Simulation summary

According to r²SCAN, the (100) surface of Ca2Fe2Ge2C (space group C2/m) (ending in half a plane of C over Ca) has a work function Φ of 2.87 eV.